DFT results

When indium(I) chloride in R3m, #160 is calculated with r2SCAN+rVV10, the unit cell volume (hexagonal axes) is 574.7 Å³ and the number of atoms in the cell is 18.

We ran r2SCAN+rVV10 on In2S3 in R-3c and found that its unit cell volume (hexagonal axes, 30 atoms) is 661.5 Å³ and its volume per atom is 22.05 Å³.

We ran r²SCAN on rhombohedral KNbO3 in R3m and found that its unit cell volume (hexagonal axes, 15 atoms) is 195.2 Å³.

When Al1 Mo1 Sc1 in Imma, #74 is calculated with r²SCAN, the unit cell volume is 215.6 Å³ and the number of formula units Z is 4.

When magnesite (magnesium carbonate) in R$\bar{3}$c, #167 is calculated with PBEsol, the unit cell volume (hexagonal axes) is 278.5 Å³ and the number of atoms in the cell is 30.

We ran vdW-DF2 on Ba2 O6 Sn1 Ti1 in Fm$\bar{3}$m, #225 and found that its unit cell volume (Z = 4) is 590.5 Å³.

We ran PBEsol on simple cubic germanium in Pm$\bar{3}$m, #221 and found that its unit cell volume is 18.96 Å³, its number of atoms in the cell is 1 and its volume per atom is 18.96 Å³.

We ran MACE-MPA-0 (machine-learned potential) on Al1 In1 Ir6 in P4/mmm, #123 and found that its unit cell volume (8 atoms) is 120.9 Å³ and its volume per atom is 15.12 Å³.

We ran r²SCAN on Sb1 Sn1 Ti1 in Fddd, #70 and found that its unit cell volume (48 atoms) is 1047 Å³.

When Si1 Yb1 Zn1 in P6$_{3}$/mmc, #194 is calculated with r²SCAN, the unit cell volume (Z = 2) is 116.6 Å³.

We ran vdW-DF-cx on TaNb3Se2 in P4mm and found that its unit cell volume is 110.5 Å³, its number of formula units Z is 1 and its volume per atom is 18.42 Å³.

When Cr2 Se6 Zn1 Zr1 in Cm, #8 is calculated with r2SCAN+rVV10, the unit cell volume (20 atoms) is 457.2 Å³.